Simulation summary

compound, symmetry, method, result
NbFeNiIr, Pmmm, r²SCAN, volume of the conventional unit cell 53.56 Å³; number of atoms in the cell 4
LaAgO3, Pm-3m, r²SCAN+rVV10, volume of the unit cell 66.36 Å³; number of atoms in the cell 5; volume per atom 13.27 Å³
Mg4Se3O5, R3, PBEsol, "volume of the conventional unit cell (hexagonal axes, 36 atoms) 495.9 Å³"
Ru2Ga2Al, I4/mmm, r²SCAN, volume of the conventional unit cell 137.0 Å³; number of formula units Z 2